Calculated properties

Task: estimate the r²SCAN (on a learned potential's structures, which DFT didn't relax again where its forces were small, with any size correction from that potential's own relaxations) result for GdScO₃ in Pnma.
Answer: copper interstitial migration energy along the most favorable pathway 0.366 eV